crystal & space group & functional & remark & result \\
\hline
Hg$_3$Mg$_2$Se$_5$ & R3m, rhombohedral & r2SCAN & - & unit cell volume (hexagonal axes) 847.3 Å³; number of formula units Z 3; volume per atom 28.24 Å³ \\
Li$_2$SiB$_2$O$_6$ & Fdd2, orthorhombic & r2SCAN & - & cell volume 755.0 Å³; number of atoms in the cell 88; volume per atom 8.580 Å³ \\
Zr$_2$MnIr$_2$CoAl$_2$ & P$\bar{4}$m2, tetragonal & PBEsol & doubtful & volume of the conventional unit cell (8 atoms) 117.4 Å³ \\
Ag$_{10}$AlCd & C2/m, monoclinic & r2SCAN & - & cell volume V 415.9 Å³; number of formula units Z 2 \\
PdSe$_4$S$_2$I$_2$ & P$\bar{1}$, triclinic & optB86b-vdW & - & cell volume 248.5 Å³; number of formula units Z 1 \\
Ce3B2N4 & Immm & r2SCAN & - & volume of the conventional unit cell 233.1 Å³; number of atoms in the cell 18; volume per atom 12.95 Å³ \\
Cs$_2$TlInF$_6$ & Fm$\bar{3}$m, cubic & r2SCAN & - & cell volume 846.0 Å³; number of formula units Z 4 \\
ZnMnSe$_2$ & I$\bar{4}$2d, tetragonal & r2SCAN+rVV10 & - & unit cell volume (16 atoms) 375.7 Å³; volume per atom 23.48 Å³ \\
MnFeSiO4 & Pnma & r2SCAN+U & - & unit cell volume (Z = 4) 315.8 Å³ \\
Ba$_4$Zr$_3$PbO$_{12}$ & Im$\bar{3}$m, cubic & SevenNet-0 (machine-learned potential) & - & cell volume (40 atoms) 624.9 Å³ \\
Na$_2$PtCuH$_6$ & Fm$\bar{3}$m, cubic & r2SCAN & - & cell volume V 361.6 Å³; number of atoms in the cell 40 \\
Al$_2$PSb & P3m1, trigonal & PBEsol & - & unit cell volume 98.33 Å³; number of atoms in the cell 4; volume per atom 24.58 Å³ \\
Pb$_3$Br$_2$F$_4$ & I4/mmm, tetragonal & r2SCAN+rVV10 & - & cell volume 365.8 Å³; number of formula units Z 2 \\
Ca4HfC9 & Im-3m & r2SCAN & - & unit cell volume 385.8 Å³; number of atoms in the cell 28 \\
MgRhAu & Cm & r2SCAN & - & unit cell volume 189.2 Å³; number of atoms in the cell 12; volume per atom 15.77 Å³ \\
high-temperature Ru$_2$Ge$_3$ & - & PBEsol & - & unit cell volume 300.6 Å³; number of atoms in the cell 20 \\
Cs$_5$SeI$_3$ & P6$_3$/mcm, hexagonal & r2SCAN+rVV10 & - & volume of the unit cell (Z = 2) 949.3 Å³; volume per atom 52.74 Å³ \\
Sr$_2$PdTiO$_6$ & P6$_3$/mmc, hexagonal & r2SCAN & - & unit cell volume 494.0 Å³; number of atoms in the cell 40 \\
MoO$_3$ & Cmcm, orthorhombic & rev-vdW-DF2 & - & cell volume (Z = 4) 203.6 Å³ \\
SrNiCuZn & R3m & rVV10 & - & volume of the conventional unit cell (hexagonal axes) 246.1 Å³; number of formula units Z 3 \\
Rh$_4$PtZn$_2$Ga & P4/mmm, tetragonal & r2SCAN & - & unit cell volume 110.2 Å³; number of atoms in the cell 8 \\
Be$_{35}$MoO$_{36}$ & P3m1, trigonal & r2SCAN & - & unit-cell volume (Z = 1) 507.6 Å³; volume per atom 7.050 Å³ \\
BaTe2 & I4/mcm & PBEsol & - & cell volume (12 atoms) 446.7 Å³; volume per atom 37.22 Å³ \\
ScMnAl & Imma, orthorhombic & r2SCAN & - & conventional cell volume (Z = 4) 211.3 Å³ \\
Ti5Ir4Cu & P4/mmm & r2SCAN & - & unit-cell volume (Z = 1) 147.9 Å³; volume per atom 14.79 Å³ \\
NdMn$_6$Sn$_6$ & Immm, orthorhombic & r2SCAN & - & conventional cell volume (78 atoms) 1554 Å³ \\
CsNiC$_2$N$_2$Br & I4/mmm, tetragonal & SevenNet-0 (machine-learned potential) & - & unit-cell volume (Z = 4) 623.8 Å³ \\
YSeH & P$\bar{6}$m2, hexagonal & BEEF-vdW & - & unit cell volume (Z = 1) 50.75 Å³; volume per atom 16.92 Å³ \\
Ni2ZrAl & Fm-3m & RPBE & - & cell volume V 235.5 Å³; number of atoms in the cell 16 \\
Ag$_2$TaNbO$_6$ & R$\bar{3}$, rhombohedral & MACE-MPA-0 (machine-learned potential) & - & volume of the unit cell (hexagonal axes) 376.8 Å³; number of atoms in the cell 30; volume per atom 12.56 Å³ \\
NbS$_4$ & C2/c, monoclinic & r2SCAN+rVV10 & - & conventional cell volume 899.2 Å³; number of formula units Z 8; volume per atom 22.48 Å³ \\
cubic perovskite BaZrO$_3$ & - & r2SCAN & - & volume of the unit cell (5 atoms) 74.42 Å³ \\